Calculated properties

At the SevenNet-l3i5+D3(BJ) (machine-learned potential) level, an ultrathin sheet of InSiTe3 in P-31m, No. 162 (layer count 3) shows an energy of cleavage of 0.3 J/m². According to PET-MAD-S 1.6+D3(BJ) (machine-learned potential), a sheet of Sn2S3Se in Cm (1 layer) has an energy of cleavage of 0.3 J/m². According to r2SCAN+D3(BJ), an ultrathin sheet of ZnTeMoO6 in P2_12_12, No. 18 (layer count 2) has an energy of cleavage of 0.6 J/m². At the PET-OMat-S+D3(BJ) (machine-learned potential) level, an ultrathin sheet of CuSe2Cl in P2_1/c, No. 14 (1L nanosheet) shows an energy of cleavage of 0.4 J/m². At the rVV10 level, an ultrathin sheet of Bi3SbGa2Te9 in Cm, No. 8 (1L nanosheet) shows an energy of cleavage of 0.4 J/m². According to r2SCAN+rVV10, an ultrathin sheet of Si2Te in Cmcm, No. 63 (1L nanosheet) has an energy of cleavage of 0.3 J/m². At the rVV10 level, an ultrathin sheet of Pt2SSe2Te in P2_1, No. 4 (layer count 3) shows an energy of cleavage of 0.5 J/m². According to r2SCAN+D3(BJ), an ultrathin sheet of Pt2HfS3Se3 in Cm, No. 8 (layer count 2) has an energy of cleavage of 0.4 J/m². According to r2SCAN+D3(BJ), an ultrathin sheet of W4NbS5Se5 in Cm, No. 8 (layer count 2) has an energy of cleavage of 0.5 J/m². According to PET-OMAD-S+D3(BJ) (machine-learned potential), an ultrathin sheet of Bi2Sb4Se4Te5 in Cm, No. 8 (layer count 2) has an energy of cleavage of 0.7 J/m². At the r2SCAN+D3(BJ)-ATM level, an ultrathin sheet of PdF4 in Cmce, No. 64 (layer count 3) shows an energy of cleavage of 0.3 J/m². According to HSE06+D3, an ultrathin sheet of ZrSe2I2 in C2/m, No. 12 (1L nanosheet) has an energy of cleavage of 0.2 J/m².